{"formula": "monoclinic WCl₂F₃", "sg": "Cm", "xc": "r²SCAN+U+rVV10", "unit-cell volume (Z = 2) [Å³]": 240.7}
{"formula": "CeMg3Al5", "sg": "Imma", "xc": "PBE", "unit cell volume [Å³]": 734.4, "number of formula units Z": 4}
{"formula": "orthorhombic CaFe₄O₆", "sg": "Cmcm", "xc": "r²SCAN+U", "volume of the unit cell (44 atoms) [Å³]": 466.8}
{"formula": "hexagonal WCu₂", "sg": "P6/mmm", "xc": "LDA", "volume of the unit cell [Å³]": 37.18, "number of atoms in the cell": 3}
{"formula": "triclinic C₃H₅N₉", "sg": "P1̄", "xc": "HSE06+D3", "conventional cell volume (34 atoms) [Å³]": 334.4, "volume per atom [Å³]": 9.835}
{"formula": "cubic WS₃", "sg": "Pm3̄m", "xc": "PET-OMAD-S (machine-learned potential)", "unit-cell volume [Å³]": 99.91, "number of formula units Z": 1}
{"formula": "Al4AsP2Sb", "sg": "Cm", "xc": "PET-OMat-S (machine-learned potential)", "cell volume V (16 atoms) [Å³]": 377.4, "volume per atom [Å³]": 23.59}
{"formula": "trigonal TlPbGaF₆", "sg": "P3", "xc": "PBE", "unit cell volume [Å³]": 141.8, "number of atoms in the cell": 9}
{"formula": "trigonal Al₆PAs₅", "sg": "P3m1", "xc": "PET-MAD-S 1.6+D3(BJ) (machine-learned potential)", "conventional cell volume (12 atoms) [Å³]": 266.5, "volume per atom [Å³]": 22.21}
{"formula": "rock-salt TaC", "sg": "Fm-3m", "xc": "rSCAN", "volume of the conventional unit cell (Z = 4) [Å³]": 88.79}
{"formula": "monoclinic Bi₂Se₃", "sg": "C2/m", "xc": "r2SCAN", "unit cell volume [Å³]": 1282, "number of atoms in the cell": 40}
{"formula": "cubic TiFe₃N", "sg": "Pm3̄m", "xc": "PBEsol", "unit cell volume (Z = 1) [Å³]": 51.40, "volume per atom [Å³]": 10.28}